Computed values

| Formula | Symmetry | Method | G [GPa] | Young's modulus of elasticity [GPa] | Poisson's ratio ν | Mass per unit volume [g/cm³] | Modulus of hydrostatic compression [GPa] | Universal anisotropy index (5G_V/G_R + K_V/K_R − 6) |
|---|---|---|---|---|---|---|---|---|
| Ca2NiRh2 | Immm | r2SCAN | 36.3 | 96.0 | 0.32 | 5.90 | 86.0 | 0.94 |
| SnTaTi2 | P4/mmm | r2SCAN | 65.3 | 169 | 0.30 | 9.07 | 139 | 0.97 |